Calculated properties

According to r²SCAN+D3(BJ), BiInSe2Te (space group R-3m) has a hole mass (harmonic mean over directions) of 0.779 m_e. According to AK13, monoclinic TaNO (space group C2/m, #12) has a mean electronic relative permittivity of 6.593 and a long-wavelength refractive index (mean over directions) of 2.568. At the r2SCAN level, monoclinic Ti₃Bi₄O₁₂ (space group Cc, #9) shows an electrons per atom (filled shells, Bi 6s) of 1.8, a band centre from the valence band top (filled shells, Bi 6s) of -8.17 eV, an electrons per atom (filled shells, Bi 6p) of 1.3, a band centre from the valence band top (filled shells, Bi 6p) of -3.76 eV, an electrons per atom (filled shells, Ti 3d) of 2.0 and a band centre from the valence band top (filled shells, Ti 3d) of -3.25 eV. At the r2SCAN level, Pd2Sn (space group P63/mmc) shows a resistivity times mean free path along worst axis of 13.2 ×10⁻¹⁶ Ω m². According to r²SCAN+rVV10, orthorhombic TaK₃Po₂Se₂ (space group Fmm2, #42) has a field gradient Vzz (Se) of -2.98 ×10²¹ V/m² and a field gradient's asymmetry (Se) of 0.63. According to HSE06, cubic IrScBa₂O₆ (space group Fm3̄m, #225) has a sizes of the largest moments within atomic spheres (Ir) of 0.91 μB and a sizes of the largest moments within atomic spheres (O) of 0.11 μB. According to r2SCAN, trigonal Ta₂HfSc₆C₆N₃ (space group P3̄m1, #164) has a computed band gap of 0.0 eV. At the r²SCAN with HSE06 band edges level, interstitial O in Ba3Al(BO3)3 (space group R-3) shows a transition level above valence band (+1/0) of 1.01 eV, a transition level below conduction band (+1/0) of 5.33 eV, a transition level above valence band (0/-1) of 2.32 eV, a transition level below conduction band (0/-1) of 4.02 eV, a transition level above valence band (-1/-2) of 2.74 eV and a transition level below conduction band (-1/-2) of 3.60 eV.